{"formula": "Al5 Mg2", "sg": "C2/c, No. 15", "xc": "r²SCAN", "unit cell volume (28 atoms) [Å³]": 491.7, "volume per atom [Å³]": 17.56}
{"formula": "Cu2 Pd3 W1", "sg": "P4/mmm, No. 123", "xc": "EAM (force field)", "unit cell volume [Å³]": 87.60, "number of formula units Z": 1, "volume per atom [Å³]": 14.60}
{"formula": "Ir1 Mo1 Ti2", "sg": "Fm-3m, No. 225", "xc": "PET-OMAD-S (machine-learned potential)", "unit cell volume [Å³]": 235.6, "number of formula units Z": 4}
{"formula": "B6 Ca1", "sg": "Pm-3m, No. 221", "xc": "DFT-LDA", "unit cell volume (Z = 1) [Å³]": 68.38}